* tetragonal Hf₂RuB₂ (No. 127): r2SCAN energy above hull 83 meV/atom, cohesive energy 7.19 eV/atom, states at Fermi level 0.27 per eV per atom, unenhanced Sommerfeld coefficient 3.15 mJ/(mol K²), density 12.51 g/cm³, formation energy with spin-orbit coupling -0.909 eV/atom
* tetragonal Hf₂Ni₃Zn (No. 99): r2SCAN energy above hull 72 meV/atom, cohesive energy 5.09 eV/atom, states at Fermi level 0.40 per eV per atom, unenhanced Sommerfeld coefficient 5.64 mJ/(mol K²), density 11.42 g/cm³, formation energy with spin-orbit coupling -0.404 eV/atom
* monoclinic La₃IrPt₂ (No. 12): r2SCAN energy above hull 11 meV/atom, cohesive energy 6.16 eV/atom, states at Fermi level 0.55 per eV per atom, unenhanced Sommerfeld coefficient 7.80 mJ/(mol K²), density 10.58 g/cm³, formation energy with spin-orbit coupling -1.073 eV/atom
* monoclinic Y₂Ag₂SeS₃ (No. 8): r2SCAN vibrational entropy (50 K) 45.6 J/(mol K), vibrational entropy (100 K) 116.0 J/(mol K), vibrational entropy (200 K) 225.6 J/(mol K), vibrational entropy (298 K) 298.4 J/(mol K), vibrational entropy (600 K) 434.4 J/(mol K), vibrational entropy (1000 K) 535.2 J/(mol K)
* LiAlSi (F-43m): r2SCAN isochoric heat capacity (50 K) 4.8 J/(mol K), isochoric heat capacity (100 K) 23.1 J/(mol K), isochoric heat capacity (200 K) 51.6 J/(mol K), isochoric heat capacity (298 K) 62.7 J/(mol K), isochoric heat capacity (600 K) 71.4 J/(mol K), isochoric heat capacity (1000 K) 73.5 J/(mol K)
* trigonal VSn₄S₁₀ (No. 164): PBEsol+DMFT electronic heat capacity coefficient γ 59.41 mJ/(mol K²)
* rhombohedral PbGeTe₂ (No. 160): r2SCAN+rVV10, harmonic, at constant volume harmonic heat capacity at 298 K by r2SCAN 98.4 J/(mol K)
* rhombohedral Ba₂Pd₃Ag (No. 166): r2SCAN energy above hull 39 meV/atom, cohesive energy 3.73 eV/atom, states at Fermi level 0.57 per eV per atom, unenhanced Sommerfeld coefficient 8.10 mJ/(mol K²), density 8.67 g/cm³
* tetragonal Zr₄FeCo (No. 97): PBEsol+DMFT electronic heat capacity coefficient γ 16.332 mJ/(mol K²)
* orthorhombic Zr₂SnO₆ (No. 60): PET-MAD, harmonic, at constant volume, on a structure that the potential relaxed and DFT didn't harmonic heat capacity at 298 K by a learned potential 171.0 J/(mol K)
* Y4RuZn (C2/c): r2SCAN energy above hull 38 meV/atom, cohesive energy 4.33 eV/atom, states at Fermi level 0.81 per eV per atom, unenhanced Sommerfeld coefficient 11.40 mJ/(mol K²), density 5.50 g/cm³
* monoclinic Ca₂AuGa₂ (No. 12): r2SCAN energy above hull 46 meV/atom, cohesive energy 3.31 eV/atom, states at Fermi level 0.58 per eV per atom, unenhanced Sommerfeld coefficient 6.80 mJ/(mol K²), density 5.95 g/cm³, formation energy with spin-orbit coupling -0.668 eV/atom
* antifluorite Rb2Te (Fm-3m): r2SCAN+rVV10 vibrational entropy (50 K) 42.3 J/(mol K), vibrational entropy (100 K) 85.8 J/(mol K), vibrational entropy (200 K) 135.6 J/(mol K), vibrational entropy (298 K) 165.0 J/(mol K), vibrational entropy (600 K) 216.9 J/(mol K), vibrational entropy (1000 K) 255.3 J/(mol K)
* orthorhombic NiGa₂O₄ (No. 74): r2SCAN+U vibrational entropy (50 K) 3.5 J/(mol K), vibrational entropy (100 K) 21.0 J/(mol K), vibrational entropy (200 K) 69.3 J/(mol K), vibrational entropy (298 K) 115.5 J/(mol K), vibrational entropy (600 K) 219.1 J/(mol K), vibrational entropy (1000 K) 303.8 J/(mol K); vs experiment: NiGa2O4 (Fd-3m): standard entropy = 130.2 J/(mol K) (298 K)
* rhombohedral Y₈IrGe₃Te₄ (No. 166): r2SCAN+rVV10 energy above hull 50 meV/atom, cohesive energy 5.38 eV/atom, states at Fermi level 0.39 per eV per atom, unenhanced Sommerfeld coefficient 14.7 mJ/(mol K²), density 6.24 g/cm³, formation energy with spin-orbit coupling -1.334 eV/atom
* tetragonal CaMg₆ZnO₈ (No. 123): r2SCAN vibrational entropy (50 K) 5 J/(mol K), vibrational entropy (100 K) 38 J/(mol K), vibrational entropy (200 K) 155 J/(mol K), vibrational entropy (298 K) 266 J/(mol K), vibrational entropy (600 K) 507 J/(mol K), vibrational entropy (1000 K) 702 J/(mol K)